Calculated properties

Ta4VRu3 (Pmmm) by DFT-r2SCAN → E_form -0.38 eV atom⁻¹
Fe3OF5 (C2/m) by r²SCAN+U → E_form -2.38 eV atom⁻¹
GdAgSi (P-62m) by DFT-PBEsol → E_form -0.65 eV atom⁻¹
WSe2 (P42/mnm) by DFT-PBEsol → E_form -0.11 eV atom⁻¹; vs experimental value: WSe2 (P63/mmc): formation enthalpy -185.5 kJ/mol (powder, 298.15 K, fluorine combustion calorimetry)
orthorhombic BaBr2 by revTPSS → E_form -2.35 eV atom⁻¹; vs experimental value: formation enthalpy -750 kJ/mol
SrCa7Mn7TiO23 (P1) by r²SCAN+U → E_form -2.65 eV atom⁻¹
ZrWSn2Se3S5 (P1) by r²SCAN+D3(BJ)-ATM → E_form -0.77 eV atom⁻¹
ZnAl2SnAs4 (I-4) by DFT-r2SCAN → E_form -0.44 eV atom⁻¹
ScAu3 (Pmmn) by DFT-r2SCAN → E_form -0.68 eV atom⁻¹
Hf4Zr3Ti3Rh2 (R-3m), 1 + 1 superlattice by SevenNet-0 (machine-learned potential) → E_form -0.21 eV atom⁻¹
MnCoAs2 (Pmc21) by DFT-r2SCAN → E_form -0.26 eV atom⁻¹
V4GaGeC2 (P-6m2) by MACE-MPA-0 (machine-learned potential) → E_form -0.53 eV atom⁻¹
SrRhPdSn2 (P4/nmm) by DFT-r2SCAN → E_form -0.72 eV atom⁻¹
Pd13Al5 (C2/m) by DFT-r2SCAN → E_form -0.71 eV atom⁻¹
TlYTe4 (I4/mcm) by DFT-r2SCAN → E_form -0.82 eV atom⁻¹
ZnCrF5 (P21/c) by r²SCAN+U → E_form -2.81 eV atom⁻¹